First-principles data

We ran HISS+SOC on triclinic AlGaIn2SbP3 in P1 and found that its calculated energy band gap is 1.68 eV.
When RbCuAsCl6 in C2 is calculated with DFT-HSE06, the calculated energy band gap is 2.18 eV.
When tetragonal silicon disulfide (+3.6% shear strain between [110] and [001]) is calculated with r²SCAN+D3(BJ)-ATM, the calculated energy band gap is 3.39 eV.
When trigonal ZnBa2F6 in P-3m1 is calculated with DFT-HSE06, the calculated energy band gap is 8.14 eV.
We ran DFT-HSE06 on Pt2Si in I4/mmm (+2.4% biaxial strain in the (100) plane) and found that its calculated energy band gap is 0.00 eV.
When cubic Pu3Br3Cl4 in I-43d is calculated with r²SCAN+U, the calculated energy band gap is 0.00 eV.
We ran DFT-r2SCAN on cubic GaHfNi2 in Fm-3m and found that its calculated energy band gap is 0.00 eV.
When TiTaWCu in F-43m is calculated with DFT-HSE06, the calculated energy band gap is 0.00 eV.
We ran DFT-HSE06 on AgMg2NpO6 in R3 and found that its calculated energy band gap is 2.00 eV.
We ran DFT-HSE06 on trigonal GdSmO2S in P3m1 (remark: 4f levels left out) and found that its calculated energy band gap is 4.03 eV.
We ran DFT-PBEsol on B-vanadium(V) oxide and found that its calculated energy band gap is 1.32 eV. Experimentally, V2O5 (phase not stated) has an optical gap of 2.2 eV (undoped).
When trigonal Al5InP2As4 in P3m1 (-1.5% biaxial strain in the (0001) plane, other dimensions held) is calculated with DFT-HSE06, the calculated energy band gap is 1.21 eV.